{"compound": "CoSF(001) surface", "space_group": "P2/m", "system": "terminated by F over Co, from the bulk band edges", "method": "r2SCAN", "surface EA [eV]": 5.35}